DFT-LDA gives Y5Ge3 (space group P63/mcm) a unit cell volume (16 atoms) of 377.9 Å³.
HSE predicts that LaYTaNbO8 (space group C2) has a conventional cell volume (Z = 2) of 311.4 Å³.
r²SCAN+SOC gives PtAl4Ga (space group P4/mmm) a unit cell volume of 105.7 Å³ and a number of atoms in the cell of 6.
r²SCAN gives Na7Cu2F11 (space group P-1) a unit cell volume of 266.8 Å³ and a number of atoms in the cell of 20.